First-principles data

When AgInSeTe [No. 1] (P1 ordering, 58% unlike pairs) is calculated with hybrid DFT (HSE06), the energy relative to the I212121 ordering is -0.374 meV per atom.